Calculations on CuCo2(PO4)2 (P-1) with r2SCAN+U yield a total spin moment per formula unit of 0.00 μB.
Calculations on LiCa3Al6O12 (P6_3mc) with DFT-r2SCAN yield a magnetic moment per formula unit of 0.00 μB.
Calculations on Rb2ZrBr6 (Fm-3m) with r2SCAN+rVV10 yield a magnetic moment of 0.00 μB/formula unit.
Calculations on Fe2MnCo5Al4 (I4/mmm) with r2SCAN+rVV10 (remark: another spin order may be lower) yield a total spin moment of 14.84 μB per formula unit.